## ZnHfF6 (zinc hafnium fluoride) (P312)
DFT-r2SCAN results
unit cell volume: 106.6 Å³
number of atoms in the cell: 8

## Li-Mg-Au compound Li5MgAu6 (P2/m)
DFT-r2SCAN results
unit cell volume: 183.2 Å³
number of atoms in the cell: 12
volume per atom: 15.27 Å³

## Pb2SnHgTe4 (lead tin mercury telluride) (P4mm)
DFT-PBEsol results
unit cell volume: 250.0 Å³
number of formula units Z: 1

## CsMnSnF7 (cesium manganese tin fluoride) (Cmcm)
PBE+U results
unit cell volume (40 atoms): 649.6 Å³

## MoV2S4Se2 (P-3m1)
vdW-DF2 results
remark: doubtful
unit cell volume (Z = 1): 189.5 Å³

## AuAg2Sb2 (gold silver antimonide) (Aea2)
PET-OMAD-S (machine-learned potential) results
unit cell volume: 437.4 Å³
number of formula units Z: 4

## Ba-Pt-Ni compound Ba2PtNi3 (R-3m)
r2SCAN+SOC results
unit cell volume (hexagonal axes, 18 atoms): 336.9 Å³
volume per atom: 18.72 Å³

## Na7Be8MnSiO4(AsO4)7 (C2)
DFT-r2SCAN results
unit cell volume (Z = 2): 1326 Å³

## La2NiAl4Ge2 (lanthanum nickel aluminum germanide) (I4/mmm)
DFT-r2SCAN results
unit cell volume (Z = 2): 362.1 Å³

## In3Al4P4As3 (R3m)
DFT-PBEsol results
unit cell volume (hexagonal axes, Z = 3): 988.0 Å³

## Nb-Mo-Cr compound NbMoCr4 (F-43m)
DFT-r2SCAN results
unit cell volume (24 atoms): 318.3 Å³

## Co-Mo compound CoMo (Pm-3m)
MACE-MPA-0 (machine-learned potential) results
remark: not the ground state
unit cell volume: 26.50 Å³
number of atoms in the cell: 2